ZrIBr (space group Cm) / r2SCAN meta-GGA / mean atomic volume: 29.6 Å³ per atom
AgPdF₄ (space group C2/c) / r2SCAN meta-GGA / EFG Vzz (Ag): 5.76 ×10²¹ V/m² / Ag-site field-gradient asymmetry parameter: 0.65
SnGeO₃ (space group R-3), at T = 300 K / r²SCAN+rVV10 / third-order force as a percentage of the second-order force for classical thermal displacements: 14 / percent 4-phonon contribution to τ⁻¹ of heat-carrying phonons: 2 / percentage of lattice thermal conductivity from wave-like tunnelling: 1
Ca₂In₃Ga₂ (space group C2/m) / r2SCAN meta-GGA / CIE 1976 lightness: 86 / a* value: 0.00 / CIELAB b*: 2 / chroma in the CIE L*a*b* colour space: 2
Nb₅Mo (space group Cmmm) / HSE06 hybrid DFT / mean atomic volume: 17.4 Å³ per atom
Sr2IrSi3 (space group Fmmm) / r2SCAN meta-GGA / C11: 167 GPa / C12: 22.7 GPa / C13: 59.6 GPa / C22: 107 GPa / C23: 21.8 GPa / C33: 168 GPa
Hf₂CCl₂ (space group R-3m) / rev-vdW-DF2 / interlayer slip barrier per unit area: 1.05 meV/Å^2 / sliding barrier ΔE_slide (larger value if there are two inequivalent gaps): 1.05 meV/Å^2
La₄Cu₃Sb₈ (space group I-42m) / r²SCAN+rVV10 / intensity reflection coefficient at 450 nm: 43 % / intensity reflection coefficient at 550 nm: 43 % / intensity reflection coefficient at 633 nm: 41 % / intensity reflection coefficient at 650 nm: 41 %
La₃Y₃ScSe₈ (space group R-3m) / r²SCAN+rVV10 / modulus of elasticity in shear: 38.6 GPa / Young's modulus: 98.0 GPa / Poisson's ratio: 0.27 / mass density: 5.62 g/cc / bulk modulus B: 70.9 GPa / elastic anisotropy index Aᵁ: 1.9
Ba(ClO₄)₂ (space group Fddd) / G0W0 with spin-orbit coupling / calculated bandgap energy: 10.00 eV
C6H12Li2O12S2 (space group P-1), electrons / r²SCAN+SOC (remark: The electrons are so heavy that they may hop rather than move in bands, which the calculation assumes) / maximum S²σ/τ at 300 K: 3.7 ×10¹⁰ W/(m K² s) / maximum S²σ/τ at 600 K: 2.5 ×10¹⁰ W/(m K² s) / maximum S²σ/τ at 900 K: 1.8 ×10¹⁰ W/(m K² s)
Y₃MoC₃ (space group Cmcm), neutral vacant yttrium site (Va_Y) (site 1 of 2), relative to the pure elements, supercell of 28 atoms / HSE06 hybrid DFT (remark: doubtful: it includes the strain energy of another functional's geometry) / formation energy: 4.24 eV
La₂Rh₄AuSb₃ (space group P-4m2) / r2SCAN meta-GGA / interband imaginary permittivity ε″ at 0.5 eV: 47 / interband imaginary permittivity ε″ at 0.75 eV: 40 / interband imaginary permittivity ε″ at 1 eV: 34 / interband imaginary permittivity ε″ at 1.25 eV: 26 / interband imaginary permittivity ε″ at 1.5 eV: 19 / interband imaginary permittivity ε″ at 2 eV: 16
C22H20Ag2F6N4O6S2 (space group P-1) / r²SCAN+rVV10 shifted to the HSE06 gap / refractive index n for 589 nm light polarised at 36° to the c axis: 1.59 / refractive index at 589 nm in a direction 12° from the a axis: 1.74 / refractive index n for 589 nm light polarised at 54° to the c axis: 1.92
Ca₄Bi₂O₉ (space group P-3c1) / r2SCAN meta-GGA / a-axis lattice thermal conductivity at 300 K (r2SCAN, phonon BTE): 6.17 W m-1 K-1 / b-axis lattice thermal conductivity at 300 K from the Boltzmann transport equation with r2SCAN: 6.17 W m-1 K-1 / κph ∥ c (300 K, BTE, r2SCAN): 5.36 W m-1 K-1 / MFP below which phonons contribute 50% of κ_lat at 300 K (r²SCAN, BTE): 77.0 nm / mean κ_lat at 300 K with no phonon–isotope scattering (r2SCAN phonon BTE): 5.96 W m-1 K-1 / τ_4ph⁻¹/τ_tot⁻¹ for heat-carrying modes (r2SCAN-BTE, T = 300 K): 3.4 %
Sc₃AuIn₂Al₃ (space group P-62m) / HSE06 hybrid DFT / mean density of states in a window of roughly ±0.2 eV centred on EF: 0.336 states/eV per atom